{"formula": "Ag2Ba3In", "sg": "P4/mmm", "xc": "r2SCAN", "cell volume (6 atoms) [Å³]": 213.1, "volume per atom [Å³]": 35.52}
{"formula": "C15 Rh2Sm", "xc": "RPBE", "unit-cell volume (Z = 8) [Å³]": 451.2}
{"formula": "titanium", "sg": "P6/mmm", "xc": "MEAM (force field)", "unit cell volume [Å³]": 53.24, "number of atoms in the cell": 3}
{"formula": "GeO4Ta", "sg": "P212121", "xc": "r2SCAN", "cell volume V [Å³]": 721.0, "number of atoms in the cell": 48}
{"formula": "C3Mo2Ta", "sg": "P-6m2", "xc": "SevenNet-l3i5 (machine-learned potential)", "unit-cell volume [Å³]": 129.2, "number of formula units Z": 2}
{"formula": "Mg2SiGeSb4", "sg": "I-4", "xc": "PBEsol", "conventional cell volume [Å³]": 487.5, "number of atoms in the cell": 16}
{"formula": "In2LiNaTe4", "sg": "I422", "xc": "PBEsol", "cell volume V [Å³]": 465.2, "number of formula units Z": 2}
{"formula": "AlInPSb", "sg": "P2221", "xc": "LDA", "conventional cell volume [Å³]": 209.2, "number of formula units Z": 2}
{"formula": "w-BN", "sg": "P63mc", "xc": "PBEsol", "conventional cell volume [Å³]": 23.54, "number of formula units Z": 2}
{"formula": "GdRu2Si2", "sg": "I4/mmm", "xc": "HSE06", "conventional cell volume [Å³]": 166.3, "number of atoms in the cell": 10, "volume per atom [Å³]": 16.63}
{"formula": "Ge5Pb4Sn", "sg": "I-4m2", "xc": "PBE", "cell volume [Å³]": 655.3, "number of atoms in the cell": 20}
{"formula": "AuInPtSr", "sg": "R3m", "xc": "PBEsol", "volume of the unit cell (hexagonal axes) [Å³]": 287.6, "number of formula units Z": 3, "volume per atom [Å³]": 23.97}
{"formula": "Co3Cu8Ni", "sg": "P-3m1", "xc": "EAM (force field)", "cell volume V [Å³]": 138.9, "number of formula units Z": 1, "volume per atom [Å³]": 11.58}
{"formula": "1T-HfTe2", "sg": "P-3m1", "xc": "r2SCAN0", "volume of the conventional unit cell (3 atoms) [Å³]": 97.89}
{"formula": "antimony sulfide", "sg": "P-3m1", "xc": "PBE+D3(BJ)", "unit cell volume [Å³]": 121.0, "number of atoms in the cell": 5, "volume per atom [Å³]": 24.19}
{"formula": "As5B4Ga", "sg": "I-4", "xc": "r2SCAN", "unit cell volume [Å³]": 304.6, "number of atoms in the cell": 20}
{"formula": "Ba6S15SeV4", "sg": "R3c", "xc": "r2SCAN", "cell volume (hexagonal axes, 156 atoms) [Å³]": 4636}
{"formula": "Ga3Sc5", "sg": "C2/m", "xc": "r2SCAN", "volume of the unit cell [Å³]": 668.2, "number of atoms in the cell": 32, "volume per atom [Å³]": 20.88}
{"formula": "orthorhombic BTO", "xc": "WC", "volume of the conventional unit cell [Å³]": 128.1, "number of formula units Z": 2, "volume per atom [Å³]": 12.81}
{"formula": "B20 AlPt", "xc": "EAM (force field)", "cell volume (Z = 4) [Å³]": 122.4}
{"formula": "rock-salt lanthanum nitride", "sg": "Fm-3m", "xc": "r2SCAN", "unit cell volume (Z = 4) [Å³]": 149.3}
{"formula": "silver metagermanate", "sg": "P212121", "xc": "r2SCAN+rVV10", "volume of the unit cell [Å³]": 337.4, "number of atoms in the cell": 24}
{"formula": "AlCo4Ti5", "sg": "P4/mmm", "xc": "SevenNet-l3i5 (machine-learned potential)", "cell volume V (Z = 1) [Å³]": 137.2, "volume per atom [Å³]": 13.72}
{"formula": "La3CuO6", "sg": "Cmc21", "xc": "r2SCAN", "volume of the unit cell [Å³]": 632.4, "number of formula units Z": 4, "volume per atom [Å³]": 15.81}